Calculated properties

rhombohedral Zr2V3Mn (R-3m) was studied in HISS, where its conventional cell volume (hexagonal axes) equals 280.5 Å³ and its number of atoms in the cell equals 18.